DFT results

Task: estimate the r2SCAN+U, by a search for non-collinear orders result for the calcium copper oxide Ca5Cu6O12 (space group P2/c).
Answer: M_tot (noncollinear) 0.00 μB per formula unit